DFT results

We ran r²SCAN+rVV10 on monoclinic C6ON4 (P2_1/c) and found that its m*h,b is 3.1 m_e, its hole mass 6° off [10−1] is 4.8 m_e and its hole mass 21° off [101] is 9.3 m_e. We ran r²SCAN+U on orthorhombic PaFeRbO4 (Imma) and found that its m*h,b is 12 m_e.